Simulation summary

r2SCAN+rVV10 gives TiTa₂S₆ (space group C2/m) an interband part of Im ε(ω) at a photon energy of 3 eV of 3.3 and an interband part of Im ε(ω) at a photon energy of 5 eV of 7.8.

r2SCAN predicts that L1₀-ordered AgAu has an interband part of Im ε(ω) at a photon energy of 0.5 eV of 16, an interband part of Im ε(ω) at a photon energy of 0.75 eV of 8.5, an interband part of Im ε(ω) at a photon energy of 1 eV of 6.6, an interband part of Im ε(ω) at a photon energy of 1.25 eV of 7.3, an interband part of Im ε(ω) at a photon energy of 1.5 eV of 3.9 and an interband part of Im ε(ω) at a photon energy of 2 eV of 1.2.

r2SCAN predicts that MnNi7 (space group Fm-3m) has an interband part of Im ε(ω) at a photon energy of 0.5 eV of 42, an interband part of Im ε(ω) at a photon energy of 0.75 eV of 34, an interband part of Im ε(ω) at a photon energy of 1 eV of 28, an interband part of Im ε(ω) at a photon energy of 1.25 eV of 28, an interband part of Im ε(ω) at a photon energy of 1.5 eV of 24 and an interband part of Im ε(ω) at a photon energy of 2 eV of 18.

r2SCAN predicts that YZnSn₂ (space group P4/nmm) has an interband part of Im ε(ω) at a photon energy of 3 eV of 18 and an interband part of Im ε(ω) at a photon energy of 5 eV of 6.7.

r2SCAN predicts that ScHfGa3 (space group Cmcm) has an interband part of Im ε(ω) at a photon energy of 0.5 eV of 45, an interband part of Im ε(ω) at a photon energy of 0.75 eV of 27, an interband part of Im ε(ω) at a photon energy of 1 eV of 24, an interband part of Im ε(ω) at a photon energy of 1.25 eV of 20, an interband part of Im ε(ω) at a photon energy of 1.5 eV of 20 and an interband part of Im ε(ω) at a photon energy of 2 eV of 17.

r2SCAN predicts that Zr₅Si₂Sb₂ (space group Cmce) has an interband part of Im ε(ω) at a photon energy of 0.5 eV of 61, an interband part of Im ε(ω) at a photon energy of 0.75 eV of 46, an interband part of Im ε(ω) at a photon energy of 1 eV of 38, an interband part of Im ε(ω) at a photon energy of 1.25 eV of 27, an interband part of Im ε(ω) at a photon energy of 1.5 eV of 21 and an interband part of Im ε(ω) at a photon energy of 2 eV of 14.

r2SCAN gives Cu₃Al (space group P6₃/mmc) an interband part of Im ε(ω) at a photon energy of 0.5 eV of 23, an interband part of Im ε(ω) at a photon energy of 0.75 eV of 25, an interband part of Im ε(ω) at a photon energy of 1 eV of 28, an interband part of Im ε(ω) at a photon energy of 1.25 eV of 14, an interband part of Im ε(ω) at a photon energy of 1.5 eV of 7.1 and an interband part of Im ε(ω) at a photon energy of 2 eV of 3.8.

r2SCAN gives Mo₆Co₇ (space group R-3m) an interband part of Im ε(ω) at a photon energy of 3 eV of 26 and an interband part of Im ε(ω) at a photon energy of 5 eV of 11.

r2SCAN gives Mg3InSn4 (space group P4/mmm) an interband part of Im ε(ω) at a photon energy of 0.5 eV of 104, an interband part of Im ε(ω) at a photon energy of 0.75 eV of 50, an interband part of Im ε(ω) at a photon energy of 1 eV of 34, an interband part of Im ε(ω) at a photon energy of 1.25 eV of 39, an interband part of Im ε(ω) at a photon energy of 1.5 eV of 29 and an interband part of Im ε(ω) at a photon energy of 2 eV of 22.

r2SCAN gives La₂ScRhPd₂Sn₃ (space group Amm2) an interband part of Im ε(ω) at a photon energy of 0.5 eV of 22, an interband part of Im ε(ω) at a photon energy of 0.75 eV of 16, an interband part of Im ε(ω) at a photon energy of 1 eV of 21, an interband part of Im ε(ω) at a photon energy of 1.25 eV of 27, an interband part of Im ε(ω) at a photon energy of 1.5 eV of 28 and an interband part of Im ε(ω) at a photon energy of 2 eV of 21.

r2SCAN gives ordered Mg₀.₅Zn₀.₅Cu (space group P4/mmm) an interband part of Im ε(ω) at a photon energy of 3 eV of 11 and an interband part of Im ε(ω) at a photon energy of 5 eV of 3.7.

r2SCAN gives YZnAl (space group P-6m2) an interband part of Im ε(ω) at a photon energy of 3 eV of 13 and an interband part of Im ε(ω) at a photon energy of 5 eV of 8.2.